First-principles data

crystal; symmetry; case; theory; result
I4/mmm TaNi2(001) on I4/mcm Fe2B(001); -; -; r²SCAN+rVV10; "work per unit area to separate the interface into two free surfaces 4.95 J/m²; shortest interfacial contact distance 1.93 angstrom; ΔΦ (film relative to the substrate) -0.238 eV"
NaInAl₂Te₄; I422; -; r2SCAN meta-GGA; ε_∞ (r2SCAN) 9.25
NbCoRh; Cmcm; -; r2SCAN meta-GGA; "magnitude of the Co quadrupole coupling constant 5.90 MHz; highest nuclear quadrupole resonance frequency of cobalt 1.20 MHz; principal EFG component V_zz at the Rh site -6.23 ×10²¹ V/m²; η of the EFG at Rh 0.51"
YRu₄B₄; I4₁/acd; -; r2SCAN meta-GGA; "real dielectric function ε_1(633 nm) 5.9; ε″(633 nm) 29"
schafarzikite-type MgSb₂O₄; -; Te at the Sb position, in the growth environment that most promotes this defect; r²SCAN with HSE06 band edges; "formation energy at the VBM for charge state +1 -0.60 eV; formation energy at the VBM for charge state 0 1.94 eV; formation energy at the VBM for charge state -1 4.67 eV; formation energy at the VBM for charge state -2 8.10 eV; formation energy at the VBM for charge state -3 11.22 eV"
Ag₂Ga₂TeS₃; C2; -; r2SCAN meta-GGA; frequency of the highest polar LO mode 371 cm-1
LaZrNbO₆; P312; -; PBE0; magnetization M 0.0 μB/atom
SrZnC2N4; P21/m; O substituting for N (site 2 of 3), 1 in 16; DFT (PBEsol); substitution energy -0.7 eV